Calculated properties

With PBEsol + SOC, we obtain for BaTaS$_{3}$ [P6$_{3}$/mmc] a TCR at 300 K of 0.36 % per K, a volume resistivity at 77 K of 19 μΩ·cm, an electrical resistivity ρ at 300 K of a 8 nm wire oriented along the most favourable of the three axes of 80 μΩ·cm, a current-weighted electron mean free path at 300 K of 3.9 nm, a Drude scattering time τ at 300 K of 7.3 fs and a carrier thermal conductivity at 300 K according to the Wiedemann–Franz law of 6.7 W/mK. Calculations on SmCuPb [P6$_{3}$mc] with r2SCAN yield a TCR at 300 K of 0.35 % per K, a volume resistivity at 77 K of 6.9 μΩ·cm, an electrical resistivity ρ at 300 K of a 8 nm wire oriented along the most favourable of the three axes of 91 μΩ·cm, a current-weighted electron mean free path at 300 K of 31 nm, a Drude scattering time τ at 300 K of 42 fs and a carrier thermal conductivity at 300 K according to the Wiedemann–Franz law of 21 W/mK. With r2SCAN, we obtain for ErCuSb$_{2}$ [P4/nmm] a TCR at 300 K of 0.35 % per K, a volume resistivity at 77 K of 4.0 μΩ·cm, an electrical resistivity ρ at 300 K of a 8 nm wire oriented along the most favourable of the three axes of 35 μΩ·cm, a current-weighted electron mean free path at 300 K of 9.7 nm, a Drude scattering time τ at 300 K of 9.1 fs and a carrier thermal conductivity at 300 K according to the Wiedemann–Franz law of 37 W/mK. With r2SCAN, we obtain for MgNiGe [Pnma] a TCR at 300 K of 0.36 % per K, a volume resistivity at 77 K of 2.9 μΩ·cm, an electrical resistivity ρ at 300 K of a 8 nm wire oriented along the most favourable of the three axes of 24 μΩ·cm, a current-weighted electron mean free path at 300 K of 9.4 nm, a Drude scattering time τ at 300 K of 13 fs and a carrier thermal conductivity at 300 K according to the Wiedemann–Franz law of 41 W/mK.